| crystal | symmetry | theory | colour parameter L* | a* coordinate in CIELAB color space | b* | chroma C* |
|---|---|---|---|---|---|---|
| Sc5Au6Al | #71 | DFT (r2SCAN) | 71 | 3 | 5 | 6 |
| TiVAl6 | #123 | DFT (r2SCAN) | 78 | -2 | 5 | 5 |
| Sc6SbAs3S2 | #12 | DFT (r2SCAN) | 65 | 0.00 | -4 | 4 |
| C20H20AsF6O4S8 | P-1 | r²SCAN+rVV10 | 39 | -1 | -12 | 12 |